Simulation summary

When holes in Zn2Si2AsP3 (C2) is calculated with HSE06 + spin-orbit coupling, the highest power factor over relaxation time (300 K) is 14 ×10¹⁰ W/(m K² s), the highest power factor over relaxation time (600 K) is 46 ×10¹⁰ W/(m K² s) and the highest power factor over relaxation time (900 K) is 82 ×10¹⁰ W/(m K² s).
When electrons in Zr3Pt4Sb4 (I-42m) is calculated with HSE06 + spin-orbit coupling, the highest power factor over relaxation time (with a coefficient of at least 100 microvolt per K, 300 K) is 7.1 ×10¹⁰ W/(m K² s).
When electrons in CaGa2As2 (R-3m) is calculated with HSE06 + spin-orbit coupling, the highest power factor over relaxation time (300 K) is 17 ×10¹⁰ W/(m K² s), the highest power factor over relaxation time (600 K) is 46 ×10¹⁰ W/(m K² s) and the highest power factor over relaxation time (900 K) is 82 ×10¹⁰ W/(m K² s).
When holes in Ag2In2SiS6 (Cc) is calculated with r2SCAN + spin-orbit coupling, the highest power factor over relaxation time (300 K) is 5.9 ×10¹⁰ W/(m K² s), the highest power factor over relaxation time (600 K) is 14 ×10¹⁰ W/(m K² s) and the highest power factor over relaxation time (900 K) is 20 ×10¹⁰ W/(m K² s).
When electrons in BaCuSeF (P4/nmm) is calculated with r2SCAN + spin-orbit coupling, the highest power factor over relaxation time (with a coefficient of at least 100 microvolt per K, 900 K) is 21 ×10¹⁰ W/(m K² s).
When holes in calcium gallium sulfide (CaGa2S4) (Cccm) is calculated with HSE06 + spin-orbit coupling, the highest power factor over relaxation time (300 K) is 18 ×10¹⁰ W/(m K² s), the highest power factor over relaxation time (600 K) is 37 ×10¹⁰ W/(m K² s) and the highest power factor over relaxation time (900 K) is 52 ×10¹⁰ W/(m K² s).
When holes in sodium zinc orthosilicate (Na2ZnSiO4) (Pc) is calculated with r2SCAN + spin-orbit coupling (remark: The holes are so heavy that they may hop rather than move in bands, which the calculation assumes), the highest power factor over relaxation time (300 K) is 13 ×10¹⁰ W/(m K² s), the highest power factor over relaxation time (600 K) is 17 ×10¹⁰ W/(m K² s) and the highest power factor over relaxation time (900 K) is 16 ×10¹⁰ W/(m K² s).
We ran HSE06 + spin-orbit coupling on holes in caesium metaphosphate (CsPO3) (Pnma) (remark: The holes are so heavy that they may hop rather than move in bands, which the calculation assumes) and found that its highest power factor over relaxation time (300 K) is 8.4 ×10¹⁰ W/(m K² s), its highest power factor over relaxation time (600 K) is 10 ×10¹⁰ W/(m K² s) and its highest power factor over relaxation time (900 K) is 9.4 ×10¹⁰ W/(m K² s).